DFT results

Within HSE06, CuPt-ordered GaAs0.5P0.5 (11-20) (Ga2AsP termination above Ga2AsP, from the bulk band edges) is found to have an E_vac − E_VBM of 5.40 eV.
A (11-1) slab of lithium tin selenide (Li2SnSe3) (Cc, no. 9) (a half layer of Se termination above 2 Li, from the bulk band edges) was studied in HSE06, where its E_vac − E_VBM equals 6.09 eV.
The (100) surface of pseudocubic Si3P4 (P-43m) (ending in half a plane of Si over 2 P, from the bulk band edges) was studied in HSE06, where its E_vac − E_VBM equals 5.53 eV.
Within HSE06, the (100) surface of Ge4SiS6 (Cc) (ending in S over Ge, from the bulk band edges) is found to have an E_vac − E_VBM of 5.92 eV.
Within HSE06, C12H8Hg2I4N6 (11-1) (P-1, no. 2) (H (out of CH3) termination above CH2 (out of CH3) and 2 C, from the bulk band edges) is found to have an E_vac − E_VBM of 6.29 eV.
Within r2SCAN, the (010) surface of arsenopyrite-type RuSbTe (P21/c) (ending in SbTe over 2 Ru, from the bulk band edges) is found to have an E_vac − E_VBM of 4.91 eV.
Within HSE06, the (010) surface of CaMnSi2O6 (C2/c) (ending in 2 O over Ca, from the bulk band edges) is found to have an E_vac − E_VBM of 6.36 eV.
Within r2SCAN+U, columbite NiNb2O6 (100) (a half layer of Ni termination above O, from the bulk band edges) is found to have an E_vac − E_VBM of 5.95 eV.
The (001) surface of Y2GeSb (Cmcm) (4.1 Å film) was studied in r2SCAN, where its E_vac − E_VBM equals 3.52 eV.
Within HSE06, a (010) slab of strontium arsenide (Sr3As2) (Immm, no. 71) (8.9 Å thick) is found to have an E_vac − E_VBM of 3.39 eV.
Within r2SCAN, the (110) surface of BeSiSb2 (I-42d) is found to have an E_vac − E_VBM of 4.90 eV.
Mg2Zn2Se3Te (010) (Cm, no. 8) (6.3 Å thick) was studied in PBEsol, where its E_vac − E_VBM equals 5.69 eV.
Within LDA, ordered Cd0.8Zn0.2Se (11-20) (R3m, no. 160) (4.2 Å thick) is found to have an E_vac − E_VBM of 5.93 eV.
The (010) surface of La2MnNiO6 (P21/c) (10.8 Å film) was studied in BEEF-vdW, where its E_vac − E_VBM equals 5.33 eV.
Within r2SCAN, RbBaScMoO6 (100) (F-43m, no. 216) is found to have an E_vac − E_VBM of 4.13 eV.
The (0001) surface of Ca3Mg2Cu2Sb4 (P-3m1) (ending in Mg over Sb, from the bulk band edges) was studied in r2SCAN+rVV10, where its E_vac − E_VBM equals 2.81 eV.
Within HSE06, a (10-10) slab of calcium tin oxide (Ca9Sn3O2) (P-3m1, no. 164) (2 Ca termination above CaSnO, 2 Ca and CaSnO, from the bulk band edges) is found to have an E_vac − E_VBM of 3.48 eV.
SrY2Si3O10 (010) (P-1, no. 2) was studied in r2SCAN+rVV10, where its E_vac − E_VBM equals 6.10 eV.
The (010) surface of Ra3SnSi3Se (Cc) was studied in r2SCAN+rVV10, where its E_vac − E_VBM equals 3.25 eV.
Within r2SCAN, β-Cu2V2O7 (001) (C2/c, no. 15) (Cu termination above O, from the bulk band edges) is found to have an E_vac − E_VBM of 6.97 eV.
Within HSE06, orthorhombic Bi2Se3 (201) (Pnma, no. 62) (Se termination above Bi, from the bulk band edges) is found to have an E_vac − E_VBM of 5.62 eV.
The (010) surface of GeB3 (Imma) (ending in half a plane of Ge over Ge, from the bulk band edges) was studied in r2SCAN, where its E_vac − E_VBM equals 5.48 eV.
Within r2SCAN, the (01-12) surface of NaSr3SbO6 (R-3c) (ending in half a plane of NaSr over O, from the bulk band edges) is found to have an E_vac − E_VBM of 3.25 eV.
InTeSe (100) (P21/c, no. 14) was studied in r2SCAN+rVV10, where its E_vac − E_VBM equals 5.53 eV.